r2SCAN+SOC gives tetragonal MnPd7Sb2 (I4/mmm) a spin part of the magnetisation of 0.31 T. r2SCAN meta-GGA gives rhombohedral Ni2Ge3S3 (R-3) an average net Bader charge per Ni atom of 0.22 e, an average net Bader charge per Ge atom of 0.63 e and an average net Bader charge per S atom of -0.78 e. r2SCAN meta-GGA predicts that phenacite-type Zn2GeO4 has an average volume of zinc atoms by Bader partitioning of 10.8 Å3, an average volume of germanium atoms by Bader partitioning of 7.9 Å3 and an average volume of oxygen atoms by Bader partitioning of 15.2 Å3. r2SCAN+rVV10 with HSE06 band edges predicts that the orthorhombic PdSe2(001)/cubic Ge(100) interface has a valence band lineup (film measured from the substrate) of -0.529 eV. r2SCAN+D4 predicts that rhombohedral Y4N3 (R-3m) has a D_calc of 5.48 g cm⁻³, an energy above the lowest-energy combination of other phases of 23 meV atom⁻¹ and a DOS at the Fermi level of 0.22 per eV per atom. r2SCAN meta-GGA predicts that cubic Ca3Ag4Al4 (I-43m) has an electronic density of states at the Fermi level N(EF) of 0.63 per eV per atom. r2SCAN meta-GGA predicts that cubic Pd3Cu3B (Fd-3m) has an unsigned quadrupole coupling constant (QCC) of B of 0.120 MHz and a frequency of the uppermost B NQR line of 0.060 MHz. RPBE predicts that the (100) surface plane of tetragonal NiZnGa4 (I4/mcm) (nonmagnetic calculation) has a surface energy σ of 0.7 J/m^2. r2SCAN+rVV10 gives Ca3Ce2ThP6 (C2/m) an electron effective mass of 27.00 m_e. DFT-LDA predicts that monoclinic Ba4Tl3InAs4 (Cm) (remark: doubtful: it includes the strain energy of another functional's geometry) has a formation energy from the elements of -0.7 eV atom⁻¹. r2SCAN meta-GGA gives hexagonal Ti5Sn3S (P63/mcm) an electronic density of states at the Fermi level N(EF) of 0.61 per eV per atom. HSE06 hybrid DFT gives Sn on Si's site next to Sn on Si's site in diamond cubic Si (Fd-3m) a total magnetisation (charge state 0) of 0 Bohr magnetons. r2SCAN meta-GGA gives hexagonal ordered YNiGe0.5Si0.5 (P-6m2) a modulus of rigidity of 40.3 GPa, a modulus of elasticity of 107 GPa, a Poisson ratio of 0.33, a D_calc of 5.95 g cm⁻³, an incompressibility K of 97.5 GPa and a universal anisotropy factor AU of 1.2. r2SCAN meta-GGA predicts that the (20-1) surface plane of Hägg carbide (Fe5C2) has an E_vac − EF of 4.4 eV. r2SCAN+rVV10 with HSE06 band edges predicts that the rhombohedral GeTe(11-20)/cubic SrO(100) interface has a valence band lineup (film measured from the substrate) of 0.718 eV and a conduction band lineup (film measured from the substrate) of -3.35 eV. HSE06 hybrid DFT predicts that trigonal ordered Hg0.5Zn0.5S0.75Te0.25 (P3m1) has a formation energy from the elements of -0.5 eV atom⁻¹.